First-principles data

| Compound | Space group | Theory | Real dielectric function ε_1(633 nm) | Imaginary part of the dielectric function at 633 nm |
|---|---|---|---|---|
| RhPd2Pt | P4/mmm | r²SCAN | -22 | 25 |